Computed values

1. purple plague (AuAl₂) (space group Fm-3m, #225), -0.5% (111) biaxial strain: hybrid DFT (HSE06) lowest zone-center optical phonon frequency (negative if imaginary) 229.3 cm⁻¹
2. C₁₄H₈S₆ (space group P2₁/c, #14), at a pressure of 3 GPa: rVV10 lowest zone-center optical phonon frequency (negative if imaginary) 18.58 cm⁻¹
3. Ca2AuGa3 (space group Cm): DFT (r2SCAN) lowest zone-center optical phonon frequency (negative if imaginary) 63.83 cm⁻¹
4. MnPtAg (space group I4mm): MACE-MPA-0 (machine-learned potential) lowest zone-center optical phonon frequency (negative if imaginary) 111.3 cm⁻¹
5. CdPtAl₅ (space group P4/mmm, #123): MACE-MPA-0 (machine-learned potential) lowest zone-center optical phonon frequency (negative if imaginary) 61.23 cm⁻¹
6. Nb₂Pt (space group I4/mcm, #140): HSE12 lowest zone-center optical phonon frequency (negative if imaginary) 103.2 cm⁻¹
7. Mg2Pt3As (space group R-3m): DFT (r2SCAN) lowest zone-center optical phonon frequency (negative if imaginary) -51.46 cm⁻¹
8. ordered Sn₀.₁Ge₀.₃Si₀.₆ (space group Imm2, #44): DFT (LDA) lowest zone-center optical phonon frequency (negative if imaginary) 58.91 cm⁻¹
9. Ba₂AgAu₄Sb₃ (space group P-4m2, #115): PET-OMAD-S (machine-learned potential) lowest zone-center optical phonon frequency (negative if imaginary) -40.18 cm⁻¹
10. FeSi₂ (space group Fm-3m, #225): hybrid DFT (HSE06) lowest zone-center optical phonon frequency (negative if imaginary) 275.7 cm⁻¹
11. hexagonal diamond Sn (space group P6₃/mmc, #194), -1% (0001) biaxial strain: DFT (r2SCAN) lowest zone-center optical phonon frequency (negative if imaginary) 29.01 cm⁻¹
12. AlBAs₂ (space group R3m, #160), uniaxial strain ε = -2% along [1-100]: DFT (r2SCAN) lowest zone-center optical phonon frequency (negative if imaginary) 94.31 cm⁻¹
13. LiTaPtZn (space group F-43m): DFT (PBEsol) lowest zone-center optical phonon frequency (negative if imaginary) 162.9 cm⁻¹, orientation-averaged phonon thermal conductivity at 300 K 17.33 W/(m K), κl,avg (300 K, no isotope scattering) 17.98 W/(m K)
14. RhZn₇ (space group Fm-3m, #225): DFT (PBEsol) lowest zone-center optical phonon frequency (negative if imaginary) 101.1 cm⁻¹
15. W₃Al₂Si₄ (space group C2, #5): DFT (PBEsol) lowest zone-center optical phonon frequency (negative if imaginary) 113.9 cm⁻¹, λep 0.351, electron mean free path (EMFP) at 300 K 5.673 nm
16. Au5Sn (space group R32), -0.75% uniaxial strain along [0001]: hybrid DFT (HSE06) lowest zone-center optical phonon frequency (negative if imaginary) 40.25 cm⁻¹
17. CdAgPt₂In₂ (space group P-4m2, #115): DFT (r2SCAN) lowest zone-center optical phonon frequency (negative if imaginary) 62.81 cm⁻¹
18. YHBrI (space group P6₃mc, #186), at a pressure of 2 GPa: rVV10 lowest zone-center optical phonon frequency (negative if imaginary) 26.27 cm⁻¹
19. ordered NiTe₀.₂₅S₀.₇₅ (space group Pm, #6): r²SCAN+rVV10 lowest zone-center optical phonon frequency (negative if imaginary) 73.09 cm⁻¹
20. AgCd₂GaSe₄ (space group I-42m, #121): PET-OMAD-S (machine-learned potential) lowest zone-center optical phonon frequency (negative if imaginary) 38.12 cm⁻¹, orientation-averaged phonon thermal conductivity at 300 K 2.687 W/(m K), κph(300 K) perpendicular to the c axis 2.702 W/(m K), c-axis lattice thermal conductivity at 300 K 2.656 W/(m K), κl,avg (300 K, no isotope scattering) 2.707 W/(m K)
21. ClF (space group P2₁/c, #14), at a pressure of 4.5 GPa: DFT (LDA) lowest zone-center optical phonon frequency (negative if imaginary) 80.24 cm⁻¹
22. SrMg₄Sc (space group F-43m, #216), uniaxial strain ε = +2.4% along [110]: DFT (PBEsol) lowest zone-center optical phonon frequency (negative if imaginary) 102.1 cm⁻¹
23. PdPt2Al (space group P4/mmm): DFT (PBEsol) lowest zone-center optical phonon frequency (negative if imaginary) 99.23 cm⁻¹
24. NaRhS₂ (space group P-3m1, #164): SevenNet-0 (machine-learned potential) lowest zone-center optical phonon frequency (negative if imaginary) 102.5 cm⁻¹